DFT results

According to r²SCAN+U, orthorhombic AlMnF5 (#63) has an E_above_hull of 12 meV per atom and a density ρ of 3.47 g/cm3. Measurements on AlMnF5 (Ama2) find a density of 3.52 g/cm³ (pycnometry).

At the RPBE level, the (10-12) surface of Mg2Os3Si (P63/mmc) (slab: large) shows a nitrogen adsorption energy calculated with the RPBE functional of -0.97 eV, an oxygen adsorption energy calculated with the RPBE functional of -0.86 eV and a RPBE adsorption energy difference E_ads(N) − E_ads(O) of -0.11 eV.